Computed values

r2SCAN gives Sr3Ca2Rh2 (C2/m) a nearest-neighbour bond length d(Ca–Rh) of 2.83 angstrom and a nearest-neighbour bond length d(Sr–Rh) of 3.10 angstrom.

r²SCAN+U predicts that ScCrNbO6 (P-31c) has a nearest-neighbour bond length d(Cr–O) of 1.92 angstrom, a nearest-neighbour bond length d(Nb–O) of 1.98 angstrom and a nearest-neighbour bond length d(Sc–O) of 2.14 angstrom.

r2SCAN predicts that BaNiCuSi (P-3m1, No. 164) has a nearest-neighbour bond length d(Cu–Si) of 2.39 angstrom, a nearest-neighbour bond length d(Ni–Si) of 2.39 angstrom and a nearest-neighbour bond length d(Ba–Ni) of 3.08 angstrom.

r²SCAN+U gives CaLaFeCrO6 (Pc, No. 7) a nearest-neighbour bond length d(Cr–O) of 1.88 angstrom, a nearest-neighbour bond length d(Fe–O) of 1.98 angstrom, a nearest-neighbour bond length d(Ca–O) of 2.38 angstrom and a nearest-neighbour bond length d(La–O) of 2.41 angstrom.

r²SCAN+U predicts that CaCoF5 (Cm, No. 8) has a nearest-neighbour bond length d(Co–F) of 1.80 angstrom and a nearest-neighbour bond length d(Ca–F) of 2.21 angstrom.

r2SCAN gives Y5ScAg4 (P4/mmm, No. 123) a nearest-neighbour bond length d(Y–Ag) of 3.12 angstrom and a nearest-neighbour bond length d(Y–Sc) of 3.47 angstrom.

r2SCAN gives Ta4GeB2As (P-6m2, No. 187) a nearest-neighbour bond length d(Ta–B) of 2.26 angstrom, a nearest-neighbour bond length d(Ta–As) of 2.64 angstrom and a nearest-neighbour bond length d(Ta–Ge) of 2.71 angstrom.

r²SCAN+rVV10 predicts that RbAgUSe3 (Cmcm, No. 63) has a nearest-neighbour bond length d(Ag–Se) of 2.59 angstrom, a nearest-neighbour bond length d(U–Se) of 2.87 angstrom and a nearest-neighbour bond length d(Rb–Se) of 3.42 angstrom.

r2SCAN gives Ca2Ni3Ga5 (Ibam, No. 72) a nearest-neighbour bond length d(Ni–Ga) of 2.41 angstrom and a nearest-neighbour bond length d(Ca–Ga) of 3.02 angstrom.

r2SCAN predicts that Na3LaU2S6 (C2/m, No. 12) has a nearest-neighbour bond length d(U–S) of 2.83 angstrom, a nearest-neighbour bond length d(La–S) of 2.89 angstrom and a nearest-neighbour bond length d(Na–S) of 2.93 angstrom.

r2SCAN gives Sm4Si2O7Se3 (I41/amd, No. 141) a nearest-neighbour bond length d(Si–O) of 1.63 angstrom, a nearest-neighbour bond length d(Sm–O) of 2.34 angstrom and a nearest-neighbour bond length d(Sm–Se) of 2.93 angstrom.

r2SCAN gives RbTl2Zn2F7 (I4/mmm, No. 139) a nearest-neighbour bond length d(Zn–F) of 1.99 angstrom, a nearest-neighbour bond length d(Rb–F) of 2.90 angstrom and a nearest-neighbour bond length d(Tl–F) of 2.90 angstrom.

r2SCAN gives Fr4Pa3Si4O17 (C2/m, No. 12) a nearest-neighbour bond length d(Si–O) of 1.63 angstrom, a nearest-neighbour bond length d(Pa–O) of 2.09 angstrom and a nearest-neighbour bond length d(Fr–O) of 3.03 angstrom.

r2SCAN gives Sr2PdAu2 (C2/m) a nearest-neighbour bond length d(Pd–Au) of 2.69 angstrom and a nearest-neighbour bond length d(Sr–Pd) of 3.17 angstrom.

r²SCAN+U gives RbAgNpCl6 (P-31c) a nearest-neighbour bond length d(Np–Cl) of 2.63 angstrom, a nearest-neighbour bond length d(Ag–Cl) of 2.76 angstrom and a nearest-neighbour bond length d(Rb–Cl) of 3.30 angstrom.

r²SCAN+rVV10 predicts that Ca2CeN2 (R-3m, No. 166) has a nearest-neighbour bond length d(Ca–N) of 2.48 angstrom and a nearest-neighbour bond length d(Ce–N) of 2.50 angstrom.